We ran a learned potential, quasi-harmonic to first order, at constant pressure, on a structure that the potential relaxed and DFT didn't on Zr5Ir3S in P63/mcm and found that its constant-pressure heat capacity at 300 K from a machine-learning potential is 215.1 J/(mol K). We ran a learned potential, quasi-harmonic to first order, at constant pressure, on a structure that the potential relaxed and DFT didn't on ZnMoO4 in Fd-3m, no. 227 and found that its constant-pressure heat capacity at 300 K from a machine-learning potential is 113.4 J/(mol K). When ErCdGa3 in Imma is calculated with a learned potential, quasi-harmonic to first order, at constant pressure, on a structure that the potential relaxed and DFT didn't, the constant-pressure heat capacity at 300 K from a machine-learning potential is 125.0 J/(mol K). We ran PET-OMAD, quasi-harmonic to first order, at constant pressure (on a structure that the potential relaxed and DFT didn't) on Na2AuSb in Cmcm, no. 63 and found that its constant-pressure heat capacity at 300 K from a machine-learning potential is 100.4 J/(mol K). We ran PET-MAD, quasi-harmonic to first order, at constant pressure (on a structure that the potential relaxed and DFT didn't) on AgLaC2O6 in R3, no. 146 and found that its constant-pressure heat capacity at 300 K from a machine-learning potential is 172 J/(mol K). We ran a learned potential, quasi-harmonic to first order, at constant pressure, on a structure that the potential relaxed and DFT didn't on Li3Cu2SbO6 in C2/c, no. 15 and found that its constant-pressure heat capacity at 300 K from a machine-learning potential is 235 J/(mol K). We ran a learned potential, quasi-harmonic to first order, at constant pressure, on a structure that the potential relaxed and DFT didn't on RuRh3As12 in R-3, no. 148 and found that its constant-pressure heat capacity at 300 K from a machine-learning potential is 368 J/(mol K). We ran a learned potential, quasi-harmonic to first order, at constant pressure, on a structure that the potential relaxed and DFT didn't on Nb5Ga3B in P63/mcm, no. 193 and found that its constant-pressure heat capacity at 300 K from a machine-learning potential is 202.5 J/(mol K). We ran a learned potential, quasi-harmonic to first order, at constant pressure, on a structure that the potential relaxed and DFT didn't on Cs4MnZr2Cl12 in R-3m, no. 166 and found that its constant-pressure heat capacity at 300 K from a machine-learning potential is 481 J/(mol K). We ran a learned potential, quasi-harmonic to first order, at constant pressure, on a structure that the potential relaxed and DFT didn't on ScZrGe2 in Cmcm and found that its constant-pressure heat capacity at 300 K from a machine-learning potential is 94.0 J/(mol K). When ErMgGa3 in Cmcm, no. 63 is calculated with a learned potential, quasi-harmonic to first order, at constant pressure, on a structure that the potential relaxed and DFT didn't, the constant-pressure heat capacity at 300 K from a machine-learning potential is 121.5 J/(mol K). We ran a learned potential, quasi-harmonic to first order, at constant pressure, on a structure that the potential relaxed and DFT didn't on HoPd2Pb in Fm-3m, no. 225 and found that its constant-pressure heat capacity at 300 K from a machine-learning potential is 102.8 J/(mol K). When HfZr in Pnma is calculated with PET-OMAD, quasi-harmonic to first order, at constant pressure (on a structure that the potential relaxed and DFT didn't), the constant-pressure heat capacity at 300 K from a machine-learning potential is 49.0 J/(mol K). When NaTlBi2 in P4/mmm is calculated with PET-OMAD, quasi-harmonic to first order, at constant pressure (on a structure that the potential relaxed and DFT didn't), the constant-pressure heat capacity at 300 K from a machine-learning potential is 103.6 J/(mol K). We ran a learned potential, quasi-harmonic to first order, at constant pressure, on a structure that the potential relaxed and DFT didn't on NaSc4P4 in P4/nmm, no. 129 and found that its constant-pressure heat capacity at 300 K from a machine-learning potential is 202.5 J/(mol K). When Ca3Zn4Ga7 in Immm, no. 71 is calculated with a learned potential, quasi-harmonic to first order, at constant pressure, on a structure that the potential relaxed and DFT didn't, the constant-pressure heat capacity at 300 K from a machine-learning potential is 349 J/(mol K). When D022 TiAl3 in I4/mmm, no. 139 is calculated with a learned potential, quasi-harmonic to first order, at constant pressure, on a structure that the potential relaxed and DFT didn't, the constant-pressure heat capacity at 300 K from a machine-learning potential is 89.2 J/(mol K). When it is measured, the heat capacity is 98.38 J/(mol K) (298 K). When Y2RuAl in Fm-3m is calculated with a learned potential, quasi-harmonic to first order, at constant pressure, on a structure that the potential relaxed and DFT didn't, the constant-pressure heat capacity at 300 K from a machine-learning potential is 95.6 J/(mol K). We ran a learned potential, quasi-harmonic to first order, at constant pressure, on a structure that the potential relaxed and DFT didn't on La2SmNb3O12 in I41/amd, no. 141 and found that its constant-pressure heat capacity at 300 K from a machine-learning potential is 351 J/(mol K). When RhAs3 in Im-3, no. 204 is calculated with a learned potential, quasi-harmonic to first order, at constant pressure, on a structure that the potential relaxed and DFT didn't, the constant-pressure heat capacity at 300 K from a machine-learning potential is 91.6 J/(mol K). We ran a learned potential, quasi-harmonic to first order, at constant pressure, on a structure that the potential relaxed and DFT didn't on BaPd4Sb12 in Im-3, no. 204 and found that its constant-pressure heat capacity at 300 K from a machine-learning potential is 418 J/(mol K). We ran a learned potential, quasi-harmonic to first order, at constant pressure, on a structure that the potential relaxed and DFT didn't on GdMgAg2 in Fm-3m and found that its constant-pressure heat capacity at 300 K from a machine-learning potential is 99.2 J/(mol K). When Y3Pd4Ag4Sb4 in P-43m is calculated with a learned potential, quasi-harmonic to first order, at constant pressure, on a structure that the potential relaxed and DFT didn't, the constant-pressure heat capacity at 300 K from a machine-learning potential is 372 J/(mol K). We ran a learned potential, quasi-harmonic to first order, at constant pressure, on a structure that the potential relaxed and DFT didn't on Cu3ZnP2 in Pn-3m and found that its constant-pressure heat capacity at 300 K from a machine-learning potential is 143.4 J/(mol K).